Crystal, Space group, Theory, Ordinary-ray index of refraction at a wavelength of 589 nm, Refractive index along the c axis at 589 nm
NaSr3IrO6, R-3c, r2SCAN shifted to the HSE06 gap, 1.63, 1.35